DFT results

Within DFT-r2SCAN, Ca6CoN5 (P63/mcm) (at 600 K) is found to have a frequency below which heat is carried in 100 nm grains (50%) of 91 cm-1 and a frequency below which heat is carried in 100 nm grains (90%) of 228 cm-1.
Experiment gives ScH3 (hexagonal (hcp metal sublattice)) a bulk modulus of 103 GPa (pressure derivative 2.6, equation of state fit). Within DFT-r2SCAN, cubic scandium trihydride is found to have a bulk modulus of 117 GPa.
Within DFT-r2SCAN, Ba1 La2 O7 Te1 (P21/c) is found to have an electron density of states mass of 0.82 m_e, an effective density of conduction states at 300 K of 1.9e+19 per cm³, a distance to the next conduction band of 0.19 eV, a hole mass of 5.7 m_e, a hole density of states mass of 6.8 m_e and an effective density of valence states at 300 K of 4.4e+20 per cm³.
Si incorporated on the Al sublattice in wurtzite aluminum arsenide (in the growth limit that most favours this defect) was studied in r²SCAN with HSE06 band edges, where its formation energy with Fermi level in mid gap equals 0.59 eV.
Within r²SCAN+rVV10, C15H9BrMnN3O3 (P-1) is found to have a net magnetic moment of 0.0 μB per atom.
Ce2 La1 P4 Y1 (P2/m) was studied in DFT-r2SCAN, where its net magnetic moment equals 0.2 μB per atom.
Within r²SCAN+rVV10, MoSi2(001) [I4/mmm] deposited on In2Si2O7(110) [C2/m], fit 2 (remark: this method failed a lab check: work of separation) is found to have a work of separation of 1.69 J/m².
YN(100) [Fm-3m] on MgO(100) [Fm-3m] was studied in r²SCAN+rVV10 with HSE06 band edges, where its valence offset (film less substrate) equals 3.17 eV and its conduction offset (film less substrate) equals -2.46 eV.